Simulation summary

| crystal | functional | remark | calculated band gap energy by the Tauc method [eV] | refractive index at 633 nm |
|---|---|---|---|---|
| silicon boron oxynitride glass (Si0.83B0.17O0.978N0.625) | r2SCAN with HSE06's shift | a learned potential made the glass | 5.02 | 1.666 |
| amorphous Hf70Ta30 oxide | r2SCAN with HSE06's shift | a learned potential made the glass | 4.898 | 2.085 |
| Ta0.51Hf0.49O2.25 glass | r2SCAN with HSE06's shift | a learned potential made the glass | 4.746 | 2.121 |
| aluminum zirconium oxynitride glass (Al0.72Zr0.28O1.384N0.171) | r2SCAN with HSE06's shift | a learned potential made the glass | 4.612 | 1.912 |